DFT results

crystal; symmetry; system; theory; volume [Å³ per atom]
TeAs2; P-3m1; +1.5% uniaxial strain along [1-100]; rev-vdW-DF2; 25.2
intermetallic Ba2ZnBi5; I4mm, tetragonal; -; r2SCAN+rVV10; 34.1
intermetallic Ta2In; I4/mmm, tetragonal; -; PET-OMat-S (machine-learned potential); 19.3
Au2HfCl2Br4; C2/m, monoclinic; -; r²SCAN; 34.0